Simulation summary

[r²SCAN] Li₃In₂ (space group R3̄m), (0001) surface, top layer a half layer of Li, then Li and In: outer atoms move out from slab middle (Li) = -0.43 Å